Simulation summary

- Au3In with Sn on 2 of 6 In sites: r2SCAN meta-GGA volume change on forming from the elements -6.25 %, heat of formation -0.1048 eV/atom, energy above competing phases 0.0225 eV/atom
- tetragonal RhLaNP in P4/nmm: PBEsol+DMFT electronic heat capacity coefficient γ 4.352 mJ/(mol K²)
- triclinic BeCu15B16PSe31 in P1: a learned potential, harmonic, at constant volume, without any electrons' part, on a structure that the potential relaxed and DFT didn't harmonic heat capacity at 298 K by a learned potential 1325 J/(mol K)
- beta-rhenium tetrachloride (ReCl4): r2SCAN+rVV10 vibrational entropy (50 K) 23.0 J/(mol K), vibrational entropy (100 K) 59.5 J/(mol K), vibrational entropy (200 K) 120.5 J/(mol K), vibrational entropy (298 K) 164.0 J/(mol K), vibrational entropy (600 K) 246.5 J/(mol K), vibrational entropy (1000 K) 309.5 J/(mol K)
- trigonal Ti2Hf2O in P-3m1: PBEsol+DMFT electronic heat capacity coefficient γ 12.920 mJ/(mol K²)
- TiSn2 in I4/mmm: PBEsol+DMFT electronic heat capacity coefficient γ 9.468 mJ/(mol K²)
- orthorhombic ScLa5 in Cmmm: r2SCAN meta-GGA energy above hull 35 meV/atom, cohesive energy 3.91 eV/atom, states at Fermi level 1.16 per eV per atom, unenhanced Sommerfeld coefficient 16.38 mJ/(mol K²), density 5.75 g/cm³
- monoclinic Ir2Sr3As4 in C2/m: r2SCAN meta-GGA energy above hull 85 meV/atom, cohesive energy 4.35 eV/atom, states at Fermi level 0.38 per eV per atom, unenhanced Sommerfeld coefficient 8.19 mJ/(mol K²), density 7.36 g/cm³, formation energy with spin-orbit coupling -0.885 eV/atom
- tetragonal NiCu5Pt2 in I4/mmm: PBEsol+DMFT electronic heat capacity coefficient γ 14.808 mJ/(mol K²)
- trigonal WAlScO6 in P-31c: r2SCAN meta-GGA vibrational entropy (50 K) 6.3 J/(mol K), vibrational entropy (100 K) 27.9 J/(mol K), vibrational entropy (200 K) 85.5 J/(mol K), vibrational entropy (298 K) 141.3 J/(mol K), vibrational entropy (600 K) 270.9 J/(mol K), vibrational entropy (1000 K) 378.0 J/(mol K)
- tetragonal PbPd5As in P4/mmm: r2SCAN, quasi-harmonic to first order, at constant pressure, with the electrons' part, if any heat capacity at constant pressure at 300 K by r2SCAN 176.4 J/(mol K)
- monoclinic SrGeV2O8 in C2/c: r2SCAN meta-GGA vibrational entropy (50 K) 16 J/(mol K), vibrational entropy (100 K) 58 J/(mol K), vibrational entropy (200 K) 149 J/(mol K), vibrational entropy (298 K) 226 J/(mol K), vibrational entropy (600 K) 397 J/(mol K), vibrational entropy (1000 K) 541 J/(mol K)